First-principles data

Compound; Functional; Remark; Unrelaxed work of separation W_sep [J/m2]; Interlayer spacing at the contact [Å]; Contact work function [eV]; Change in vacuum level upon adsorption of the 2D material [eV]
1L WS2 contacted by Ta(111); r²SCAN+rVV10; -; 1.719; 1.967; 3.893; 0.524
1L MoSe2 contacted by W(100); r²SCAN+rVV10; the sheet didn't stay whole; 2.418; 2.246; 4.207; 0.314
1L MoS2 contacted by Bi(0001); r²SCAN+rVV10; -; 0.300; 3.193; 4.245; 0.197
1L GaTe contacted by Sb(01-12); r²SCAN+rVV10; -; 0.280; 3.59; 4.30; -0.0617
1L antimonene contacted by Au(110); r²SCAN+rVV10; -; 1.09; 2.36; 5.06; -0.803